Calculated properties

BiAsSe3 [R3m] by sX-LDA → calculated bandgap 0.5 eV
CoMn3Y2Si4 [P-4m2, #115] by r2SCAN meta-GGA (remark: doubtful) → bulk modulus 119 GPa